Simulation summary

- BBr12Y7 [R-3, No. 148]: HSE sizes of the largest moments within atomic spheres (Y) 0.12 μB, sizes of the largest moments within atomic spheres (B) 0.11 μB
- copper zinc fluoride CuZnF6 [R-3, No. 148]: HSE sizes of the largest moments within atomic spheres (Cu) 1.07 μB, sizes of the largest moments within atomic spheres (Zn) 0.14 μB